Computed values

At the r2SCAN+U level, monoclinic EuV(PO$_4$)$_2$ (C2/m, #12) shows a n(P 3p) per atom summed over filled states of 1.0, an occupied P 3p band centre relative to E$_F$ of -6.89 eV, a n(O 2p) per atom summed over filled states of 5.0 and an occupied O 2p band centre relative to E$_F$ of -4.63 eV. According to GGA-PBEsol, orthorhombic Ca$_2$PdO$_4$ (Cmmm, #65) has a volume per atom of 14.1 Å³ per atom. According to r2SCAN + spin-orbit coupling, tetragonal Cs$_5$S$_3$ (I4/m, #87) has a spin-splitting energy ΔE (VB) of 0.00 meV, a valence-band spin-splitting strength α$_v$ of 0.00 eV Å, a conduction-band spin splitting of 0.00 meV and a spin-splitting coefficient α$_{CB}$ of 0.00 eV Å. According to r²SCAN, KTaV2O8 (Pnma) has a heat of formation of -2.72 eV atom⁻¹.